{"formula": "Al3BAs3P", "sg": "Cm", "xc": "DFT-PBEsol", "volume [Å³ per atom]": 19.8}
{"formula": "Ga2Al3NP4", "sg": "No. 160", "xc": "DFT-HSE06", "computed band gap [eV]": 1.08}
{"formula": "Nb2IrGe2", "sg": "No. 127", "xc": "DFT-r2SCAN", "density of states within about 0.2 eV of the Fermi level [states/eV per atom]": 0.773}
{"formula": "ordered Ag2Se0.5S0.5", "sg": "No. 99", "xc": "DFT-HSE06", "computed least direct gap [eV]": 2.45, "computed band gap with spin-orbit coupling [eV]": 1.19}
{"formula": "CsDyS4", "sg": "No. 125", "case": "vacant Dy site, in the growth limit that most favours this defect", "xc": "r2SCAN+rVV10 with HSE06 band edges", "remark": "further charges may be stable", "formation energy with Fermi level at valence band top (charge -3) [eV]": 4.26}
{"formula": "TiFeAs", "sg": "No. 189", "xc": "DFT-r2SCAN", "magnetic moment [μB per atom]": 0.00}
{"formula": "Mg2Ga2S5", "sg": "No. 164", "xc": "DFT-HSE06", "computed least direct gap [eV]": 2.37, "computed band gap with spin-orbit coupling [eV]": 2.34}
{"formula": "LaAu2O4", "sg": "No. 15", "xc": "DFT-r2SCAN", "formation energy [eV per atom]": -1.48}
{"formula": "Ba2PbSn2O7", "sg": "I4/mmm", "case": "at 10 GPa", "xc": "DFT-r2SCAN", "computed band gap [eV]": 3.55}
{"formula": "ordered Ge0.5Si0.5O2", "sg": "No. 65", "case": "strained +4.5% in shear between [001] and [100]", "xc": "PBEsol0", "computed band gap [eV]": 5.93}
{"formula": "BaPd2S4", "sg": "P21/m", "case": "Br on S's site, site 2e at 0.8 0.25 0.51", "xc": "r2SCAN with HSE06 band edges", "zero phonon line (electron capture at charge +1) [eV]": 0.92, "relaxation energy (electron capture at charge +1) [eV]": 0.37, "mean phonon energy (electron capture at charge +1) [meV]": 18, "lower bound on the Huang Rhys factor (electron capture at charge +1)": 20.7, "classical barrier to nonradiative capture (electron capture at charge +1) [eV]": 0.21, "emission peak if radiative (electron capture at charge +1) [eV]": 0.55}
{"formula": "BaRh2Ga5", "sg": "No. 71", "xc": "DFT-r2SCAN", "colour CIELAB (L*)": 80, "colour CIELAB (a*)": -4, "colour CIELAB (b*)": 8, "colour CIELAB (C*)": 9}
{"formula": "Rb4PtO4", "sg": "No. 87", "xc": "DFT-r2SCAN", "states at Fermi level with spin-orbit coupling [per eV per atom]": 0.46, "cohesive energy with spin-orbit coupling [eV/atom]": 3.39}
{"formula": "Cs3PbCe3Te8", "sg": "No. 166", "xc": "DFT-HSE06", "computed band gap [eV]": 0.00}
{"formula": "RbPuGeTe3", "sg": "No. 11", "xc": "r2SCAN+rVV10", "hole mass (along b) [m_e]": 0.90, "hole mass (at 5° from the normal to the ab plane) [m_e]": 5.2, "hole mass (at 5° from a) [m_e]": 17}
{"formula": "Bi3Mn2Sb3O14(01-12) surface", "sg": "No. 166", "case": "outermost layer a half layer of Bi2Sb2, subsurface O, from the bulk band edges", "xc": "DFT-HSE06", "surface ionization energy [eV]": 4.67}
{"formula": "CaLa2Cu9", "sg": "No. 166", "xc": "DFT-r2SCAN", "absorption of a small sphere in water (400 to 700 nm) [μm²/μm³]": 21, "absorption of a small sphere in water (700 to 1350 nm) [μm²/μm³]": 3.7}
{"formula": "Cs4Zn2PbSn", "sg": "No. 38", "xc": "DFT-r2SCAN", "mean Bader charge (Cs) [e]": 0.67, "mean Bader charge (Zn) [e]": -0.25, "mean Bader charge (Pb) [e]": -1.10, "mean Bader charge (Sn) [e]": -1.07}
{"formula": "zincblende cobalt(II) oxide", "xc": "DFT-r2SCAN", "bulk modulus [GPa]": 147, "measured": "CoO (NaCl type, Fm-3m): bulk modulus = 185 GPa"}
{"formula": "Li2TiV3O8", "sg": "No. 166", "xc": "r2SCAN+U", "states at the Fermi level per eV per atom of its element (Ti 3d)": 0.025, "states at the Fermi level per eV per atom of its element (V 3d)": 0.30, "states at the Fermi level per eV per atom of its element (O 2p)": 0.037}
{"formula": "C5H2N2O6U", "sg": "No. 15", "xc": "r2SCAN+rVV10", "computed band gap [eV]": 2.28}
{"formula": "CdGa4P4S(01-120) surface", "sg": "No. 160", "case": "outermost layer S, subsurface CdGa4P4, from the bulk band edges", "xc": "DFT-r2SCAN", "surface electron affinity [eV]": 3.73}
{"formula": "Cs2RbAs2", "sg": "No. 15", "xc": "DFT-HSE06", "computed band gap [eV]": 0.48}
{"formula": "DyCoSn", "sg": "No. 62", "xc": "DFT-r2SCAN", "remark": "4f moments left out", "log moment slope with log volume": 1.13, "hydrostatic bulk modulus [GPa]": 76.8}
{"formula": "HfAgIn2", "sg": "No. 123", "xc": "DFT-r2SCAN", "reflectance (450 nm) [%]": 57, "reflectance (550 nm) [%]": 56, "reflectance (633 nm) [%]": 58, "reflectance (650 nm) [%]": 58}
{"formula": "Ca12Bi4PN3", "sg": "No. 229", "xc": "r2SCAN+rVV10", "electron effective mass [electron masses]": 0.30}
{"formula": "cubic potassium metaantimonate", "xc": "r2SCAN shifted to the HSE06 gap", "refractive index at long wavelengths": 1.76, "electronic permittivity": 3.11, "refractive index at 589 nm": 1.79, "Abbe number": 38, "onset of direct absorption at 1 per μm [eV]": 4.27, "computed onset above band gap [eV]": 0.39}
{"formula": "ZnGa2ON2", "sg": "P3m1", "case": "temperature: 300, grain: 20", "xc": "Boltzmann equation in the hybrid HSE06", "mean lattice thermal conductivity at 300 K by the Boltzmann equation in HSE06 [W/(m K)]": 59.07, "lattice thermal conductivity in its worst direction at 300 K by the Boltzmann equation in HSE06 [W/(m K)]": 49.96, "ratio of the best direction's lattice thermal conductivity to the worst's at 300 K by the Boltzmann equation in HSE06": 1.27, "mean width of the phonons, as a share of their frequency, at 300 K by the Boltzmann equation in HSE06 [%]": 0.66, "share of the lattice thermal conductivity that is tunnelling between modes at 300 K by the Boltzmann equation in HSE06 [%]": 0.56, "mean lattice thermal conductivity in HSE06 at 300 K in grains of 20 nm [W/(m K)]": 11.2}
{"formula": "Sc3Pd4Ag", "sg": "No. 166", "xc": "DFT-r2SCAN", "states at the Fermi level per eV per atom of its element (Sc 3d)": 0.88, "states at the Fermi level per eV per atom of its element (Pd 4d)": 0.18, "states at the Fermi level per eV per atom of its element (Ag 4d)": 0.065}
{"formula": "Ca3YTiNb3O12", "sg": "Pc", "case": "double counting: following, bands: pbesol, kelvin: 600", "xc": "PBEsol+DMFT at 600 K", "magnetic ions' share of the states at the poorer edge of the gap by DMFT, taken as 0 if there is no gap or a wide band sets it [%]": 0.00}
{"formula": "post-perovskite calcium iridate", "case": "O vacancy diffusion, path: the easiest", "xc": "r2SCAN on a learned potential's paths", "migration barrier [eV]": 2.40}
{"formula": "A15 tungsten", "case": "substitutional Lu impurity (12-fold site), substituted fraction x = 1/32", "xc": "PET-OMat-S (machine-learned potential)", "substitution energy [eV]": 2.07}